Simulation summary

Within r2SCAN with HSE06 band edges, Zn on BAs(110) (remark: this method failed a lab check: a barrier's change between two contacts on one III–V crystal; this method failed a lab check: a barrier's change between two nitrides or other such compounds on Si or Ge) is found to have a barrier height Φ<sub>Bn</sub> of 1.57 eV and a barrier height Φ<sub>Bp</sub> of 0.19 eV.